{"formula": "CdTl4P4S", "sg": "R3m", "case": "at 1.5 GPa", "xc": "PBEsol", "min. optical phonon freq. at Γ (imag. as negative) [cm-1]": 24.26}
{"formula": "Hf2PdSi2", "sg": "Immm, no. 71", "xc": "PET-OMat-S (machine-learned potential)", "min. optical phonon freq. at Γ (imag. as negative) [cm-1]": 90.56}